DFT results

Y2RuGa6 [P-3m1] by DFT-r2SCAN → atomic volume 18.2 Å^3/atom
Cs24Sn7As2Te22Se [P1], no spin by HSEsol → E_f -0.94 eV/atom
RbKGeS3 [C2/m, monoclinic] by r2SCAN+rVV10 → magnitude of C_Q(K) 1.30 MHz, position of the highest-frequency peak in the potassium NQR spectrum 0.739 MHz, principal EFG component V_zz at the Ge site -9.33 ×10²¹ V/m², EFG asymmetry (Ge) 0.79, magnitude of C_Q(Ge) 44.2 MHz, position of the highest-frequency peak in the germanium NQR spectrum 6.99 MHz
Pt4BiSb3Se4 [Cm] by BEEF-vdW (remark: doubtful: the average over energy may be far from the value at the Fermi level itself, and can even change the other way) → density of states N(E) averaged over approximately E_F ± 0.4 eV 0.435 states/eV per atom